First-principles data

At the r2SCAN+rVV10 level, glassy Al-Zr-O (cation ratio Al:Zr = 76:24) (remark: a learned potential made the glass) shows a Cahill-Pohl minimum thermal conductivity at 300 K of 1.3 W/(m K), a Cahill-Pohl minimum thermal conductivity at high temperature of 1.7 W/(m K), a longitudinal speed of sound of 7.22 km/s and a transverse speed of sound of 3.89 km/s.
According to r2SCAN+rVV10, glassy indium germanium tin silicon oxide (In₀.₅₇Ge₀.₂₂Sn₀.₁₃Si₀.₀₈O₁.₇₁₅) (remark: a learned potential made the glass) has a Cahill-Pohl minimum thermal conductivity at 300 K of 0.90 W/(m K), a Cahill-Pohl minimum thermal conductivity at high temperature of 1.0 W/(m K), a longitudinal speed of sound of 4.98 km/s and a transverse speed of sound of 2.52 km/s.
At the r2SCAN+rVV10 level, non-crystalline Si-Ca-Al-O (cation ratio Si:Ca:Al = 73:16:11) (remark: a learned potential made the glass) shows a Cahill-Pohl minimum thermal conductivity at 300 K of 1.0 W/(m K), a Cahill-Pohl minimum thermal conductivity at high temperature of 1.2 W/(m K), a longitudinal speed of sound of 5.82 km/s and a transverse speed of sound of 3.36 km/s.
At the r2SCAN+rVV10 level, amorphous C83N9Si8 at 2.609 g/cm³ (remark: a learned potential made the glass) shows a Cahill-Pohl minimum thermal conductivity at 300 K of 1.8 W/(m K), a Cahill-Pohl minimum thermal conductivity at high temperature of 3.5 W/(m K), a longitudinal speed of sound of 12.1 km/s and a transverse speed of sound of 7.03 km/s.
According to r2SCAN+rVV10, glassy Si₁₉.₆Al₁₇.₄O₅₈.₆N₄.₄ (remark: a learned potential made the glass) has a Cahill-Pohl minimum thermal conductivity at 300 K of 1.3 W/(m K), a Cahill-Pohl minimum thermal conductivity at high temperature of 1.5 W/(m K), a longitudinal speed of sound of 6.97 km/s and a transverse speed of sound of 4.03 km/s.
At the r2SCAN+rVV10 level, glassy Ge-Sb-Te-Se (29 at.% Sb, 29 at.% Te and 10 at.% Se, balance Ge) (remark: a learned potential made the glass; its conductivities tend to be high) shows a Cahill-Pohl minimum thermal conductivity at 300 K of 0.31 W/(m K), a Cahill-Pohl minimum thermal conductivity at high temperature of 0.31 W/(m K), a longitudinal speed of sound of 2.59 km/s and a transverse speed of sound of 1.45 km/s.
According to r2SCAN+rVV10, glassy Si₀.₂C₀.₆₃₇N₀.₁₆₃:H (20 at.% H, 2.572 g/cc) (remark: a learned potential made the glass; the alloy has partly unmixed) has a Cahill-Pohl minimum thermal conductivity at 300 K of 1.8 W/(m K), a Cahill-Pohl minimum thermal conductivity at high temperature of 3.1 W/(m K), a longitudinal speed of sound of 10.6 km/s and a transverse speed of sound of 6.02 km/s.
At the r2SCAN+rVV10 level, amorphous Si56Ge23Na21 oxide (remark: a learned potential made the glass) shows a Cahill-Pohl minimum thermal conductivity at 300 K of 0.88 W/(m K), a Cahill-Pohl minimum thermal conductivity at high temperature of 0.96 W/(m K), a longitudinal speed of sound of 4.73 km/s and a transverse speed of sound of 2.82 km/s.
According to r2SCAN+rVV10, amorphous Hf81Ba19 oxide (remark: a learned potential made the glass) has a Cahill-Pohl minimum thermal conductivity at 300 K of 0.78 W/(m K), a Cahill-Pohl minimum thermal conductivity at high temperature of 0.84 W/(m K), a longitudinal speed of sound of 4.33 km/s and a transverse speed of sound of 2.25 km/s.
At the r2SCAN+rVV10 level, glassy In-Si-Mg-O (cation ratio In:Si:Mg = 85:8:7) (remark: a learned potential made the glass) shows a Cahill-Pohl minimum thermal conductivity at 300 K of 0.90 W/(m K), a Cahill-Pohl minimum thermal conductivity at high temperature of 1.0 W/(m K), a longitudinal speed of sound of 5.01 km/s and a transverse speed of sound of 2.56 km/s.
According to r2SCAN+rVV10, glassy S-Ge-Sb (37 at.% Ge and 24 at.% Sb, balance S) (remark: a learned potential made the glass; its conductivities tend to be high) has a Cahill-Pohl minimum thermal conductivity at 300 K of 0.41 W/(m K), a Cahill-Pohl minimum thermal conductivity at high temperature of 0.42 W/(m K), a longitudinal speed of sound of 3.11 km/s and a transverse speed of sound of 1.75 km/s.
According to r2SCAN+rVV10, glassy Al-Mg-O (cation ratio Al:Mg = 91:9) (remark: a learned potential made the glass) has a Cahill-Pohl minimum thermal conductivity at 300 K of 1.4 W/(m K), a Cahill-Pohl minimum thermal conductivity at high temperature of 1.9 W/(m K), a longitudinal speed of sound of 7.93 km/s and a transverse speed of sound of 4.37 km/s.
According to r2SCAN+rVV10, amorphous Hf87Zr13 oxide (remark: a learned potential made the glass) has a Cahill-Pohl minimum thermal conductivity at 300 K of 0.92 W/(m K), a Cahill-Pohl minimum thermal conductivity at high temperature of 1.0 W/(m K), a longitudinal speed of sound of 4.83 km/s and a transverse speed of sound of 2.52 km/s.
At the r2SCAN+rVV10 level, amorphous Si63Mg37 oxynitride with 30% N (remark: a learned potential made the glass) shows a Cahill-Pohl minimum thermal conductivity at 300 K of 1.3 W/(m K), a Cahill-Pohl minimum thermal conductivity at high temperature of 1.7 W/(m K), a longitudinal speed of sound of 7.38 km/s and a transverse speed of sound of 4.18 km/s.
According to r2SCAN+rVV10, glassy tantalum tellurium oxide (Ta₀.₂₇Te₀.₇₃O₂.₁₃₅) (remark: a learned potential made the glass) has a Cahill-Pohl minimum thermal conductivity at 300 K of 0.63 W/(m K), a Cahill-Pohl minimum thermal conductivity at high temperature of 0.66 W/(m K), a longitudinal speed of sound of 3.35 km/s and a transverse speed of sound of 1.95 km/s.
At the r2SCAN+rVV10 level, glassy Al₂₅.₈Si₁₃.₉O₄₈.₃N₁₂.₁ (remark: a learned potential made the glass) shows a Cahill-Pohl minimum thermal conductivity at 300 K of 1.4 W/(m K), a Cahill-Pohl minimum thermal conductivity at high temperature of 1.9 W/(m K), a longitudinal speed of sound of 7.82 km/s and a transverse speed of sound of 4.44 km/s.